* Cs2NaTa3O9 [P-3m1]: DFT (PBEsol) unit cell volume (Z = 1) 199.2 Å³
* ZnO [I4/m]: WC unit cell volume (16 atoms) 227.2 Å³
* BeV2O6 [C2/c]: r2SCAN+rVV10 unit cell volume (Z = 4) 472.7 Å³, volume per atom 13.13 Å³
* rhombohedral Ir3RuS8 [R-3, rhombohedral]: DFT (PBEsol) unit cell volume (hexagonal axes) 541.3 Å³, number of formula units Z 3, volume per atom 15.04 Å³
* tetragonal Al2CoCu [P4/mmm, tetragonal]: SevenNet-0 (machine-learned potential) unit cell volume 50.38 Å³, number of atoms in the cell 4
* orthorhombic MoRu [Pmmn, orthorhombic]: TM unit cell volume 58.46 Å³, number of atoms in the cell 4
* rhombohedral SrCu2Ga [R-3m, rhombohedral]: r2SCAN meta-GGA unit cell volume (hexagonal axes) 248.4 Å³, number of formula units Z 3
* monoclinic BaNi2As2 [C2/m, monoclinic]: MACE-MPA-0 (machine-learned potential) unit cell volume (10 atoms) 204.2 Å³, volume per atom 20.42 Å³
* tetragonal Zr4TeSe3 [I4mm, tetragonal]: rVV10 unit cell volume 368.6 Å³, number of formula units Z 2
* zinc-blende SiGe: revPBE+SOC unit cell volume 179.7 Å³, number of atoms in the cell 8
* orthorhombic CdZn4Se3Te2 [Imm2, orthorhombic]: r2SCAN meta-GGA unit cell volume 523.3 Å³, number of atoms in the cell 20
* tetragonal ScAu2Sn [I4/mmm, tetragonal]: rev-vdW-DF2 unit cell volume (8 atoms) 160.5 Å³